Formula & Space group & Theory & Lowest ω$_{opt}$(Γ) (< 0 if imaginary) [cm⁻¹] \\
\hline
PbGe$_5$ & P-4m2 & DFT-HSE06 & 29.32 \\